DFT results

At the DFT (r2SCAN) level, ordered LaZn2Ga0.5Al1.5 (P-4m2) shows a bandwidth of hyperbolic dispersion of 0.00 eV and an average interband dielectric loss factor ε″ over the 800–2500 nm band of 28.
At the DD-RSH-CAM level, a missing oxygen atom (V_O) in Bi2SrO6 (P-31m) shows an E(2+/+) - E_VBM of 2.72 eV, an E_CBM - E(2+/+) of 1.35 eV, an E(+/0) - E_VBM of 3.20 eV, an E_CBM - E(+/0) of 0.87 eV, an E(0/-) - E_VBM of 3.51 eV and an E_CBM - E(0/-) of 0.57 eV.
At the DFT (r2SCAN) level, MgScY2 (Imm2) shows a partial DOS of Y 4d states at E_F per eV and Y atom of 1.18 and a partial DOS of Sc 3d states at E_F per eV and Sc atom of 1.20.
At the DFT (r2SCAN) level, GaCuRh2Y4 (P4/mmm) (remark: metallic, and in good metals electrons carry most of the heat) shows a K/G of 2.81, a longitudinal sound velocity v_L of 4.45 km s⁻¹, a transverse sound velocity of 2.19 km s⁻¹, a Debye velocity of 2.46 km s⁻¹, a Debye temperature of 266 K and a minimal lattice thermal conductivity (k_min) of 0.65 W/m·K.